CrGa₃Te₆ in P1̄; r2SCAN+rVV10; unit cell volume (20 atoms) 611.2 Å³
TiLi₂O₃ in Cmmm; r2SCAN meta-GGA; unit cell volume (12 atoms) 110.2 Å³
Cd₃Pt₄Tb in I4/mmm; r2SCAN meta-GGA; unit cell volume (16 atoms) 286.7 Å³
ZrTiNb4N6 in C2; r2SCAN meta-GGA; unit cell volume 258.9 Å³; number of formula units Z 2; volume per atom 10.79 Å³
CrHfZr₄N₆ in C2/m; r2SCAN meta-GGA; unit cell volume 310.1 Å³; number of atoms in the cell 24; volume per atom 12.92 Å³
LaMgGa in P63/mmc; r2SCAN meta-GGA; unit cell volume 155.7 Å³; number of formula units Z 2
In3As2 in R-3m; r2SCAN meta-GGA; unit cell volume (hexagonal axes, Z = 3) 364.6 Å³; volume per atom 24.31 Å³
TiNi2AuZn2 in P4mm; DFT (PBE); unit cell volume 83.29 Å³; number of formula units Z 1
Zn₂LiSbSe₄ in I4̄2m; SCAN+rVV10; unit cell volume 404.6 Å³; number of formula units Z 2
MgAg₂GeSe₃Te in Cm; r2SCAN meta-GGA; unit cell volume 435.9 Å³; number of formula units Z 2
InTlP₂S₆ in P2₁; DFT (PBEsol); unit cell volume (20 atoms) 501.1 Å³; volume per atom 25.06 Å³
AlNi₂Y₂ in Immm; SevenNet-l3i5 (machine-learned potential); unit cell volume (Z = 2) 190.2 Å³
GaIrFe₂ in F4̄3m; r2SCAN meta-GGA; unit cell volume (Z = 4) 207.4 Å³
SnIn₂CuAu₄ in Pmm2; PET-OMat-S (machine-learned potential); unit cell volume (Z = 1) 164.7 Å³
In3Al2Sb5 in Imm2; HSE06 hybrid DFT; unit cell volume 652.1 Å³; number of formula units Z 2
VScO₄ in P2/c; DFT-LDA; unit cell volume (12 atoms) 117.0 Å³